Simulation summary

Compound; Symmetry; Theory; Remark; Result
Ag8Au3Cu; C2/m; SOGGA; -; "unit cell volume 385.1 Å³; number of atoms in the cell 24"
Cr4SrO7; C2/c; PBE+U; -; unit cell volume (Z = 4) 721.4 Å³
InPt3; P63/mmc; r²SCAN+SOC; -; conventional cell volume (Z = 2) 130.0 Å³
SnAu3MnMg; R3m; N12; not the ground state; unit cell volume (hexagonal axes, 18 atoms) 339.2 Å³
Al5In2P5As2; R3m; MACE-MPA-0 (machine-learned potential); -; "unit cell volume (hexagonal axes, Z = 3) 967.7 Å³; volume per atom 23.04 Å³"
AlSb; F-43m; MACE-MPA-0+D3(BJ) (machine-learned potential); -; "cell volume V 231.4 Å³; number of atoms in the cell 8"
α-CdSO4; Pmn21; PET-OMat-S (machine-learned potential); -; "conventional cell volume 156.8 Å³; number of formula units Z 2"
InHF2; P4/mmm; SevenNet-0 (machine-learned potential); -; "volume of the unit cell 70.19 Å³; number of atoms in the cell 4"